RuP (ruthenium phosphide) (C2/m) / PBEsol+DMFT / electronic heat capacity coefficient γ 2.234 mJ/(mol K²)
TiCo5 (F-43m) / PBEsol+DMFT / electronic heat capacity coefficient γ 89.16 mJ/(mol K²)
Ru-Co-Au compound Ru6CoAu (Pm-3), using the Ru6CoCu cell parameters / PBEsol+DMFT / electronic heat capacity coefficient γ 39.096 mJ/(mol K²)
Ti-Nb-Mo compound TiNb2Mo6 (P-1) / PBEsol+DMFT / electronic heat capacity coefficient γ 16.002 mJ/(mol K²)
Co-Hf-V compound Co4Hf3V (Im-3m) / PBEsol+DMFT / electronic heat capacity coefficient γ 81.84 mJ/(mol K²)
Hf-V-Ga compound HfVGa (P4/nmm) / PBEsol+DMFT / electronic heat capacity coefficient γ 7.761 mJ/(mol K²)
Co-Pt-Ni compound Co2Pt2Ni3 (Cm) / PBEsol+DMFT / electronic heat capacity coefficient γ 123.55 mJ/(mol K²)
Y-La-Ni-Ga compound YLaNi4Ga2 (P-6m2) / PBEsol+DMFT / electronic heat capacity coefficient γ 15.344 mJ/(mol K²)
Ni-Au-In compound NiAu2In4 (R-3m), using the PdAu2In4 cell parameters / PBEsol+DMFT / electronic heat capacity coefficient γ 7.840 mJ/(mol K²)
WMo2IrO8 (tungsten molybdenum iridium oxide) (P2/m) / PBEsol+DMFT / electronic heat capacity coefficient γ 30.19 mJ/(mol K²)
Ti-Rh compound Ti4Rh (R-3m) / PBEsol+DMFT / electronic heat capacity coefficient γ 16.895 mJ/(mol K²)
Mo4AuGeC2 (P-6m2) / PBEsol+DMFT / electronic heat capacity coefficient γ 10.576 mJ/(mol K²)
L21 TaCo2Al, (110) face, film thickness 8.3 Å / PBEsol+DMFT / electronic heat capacity coefficient γ 14.832 mJ/(mol K²)
K2VBr6 (potassium vanadium bromide), slab cut parallel to the (111) plane, thickness t ≈ 12 Å (ordered-cell indices), Ag substitution at the outermost K sites / PBEsol+DMFT / electronic heat capacity coefficient γ 112.86 mJ/(mol K²)
PtCo2NiGe2 (platinum cobalt nickel germanide) (Pmm2) / PBEsol+DMFT / electronic heat capacity coefficient γ 27.336 mJ/(mol K²)
Ni5AlSeS (Cmcm) / PBEsol+DMFT / electronic heat capacity coefficient γ 13.576 mJ/(mol K²)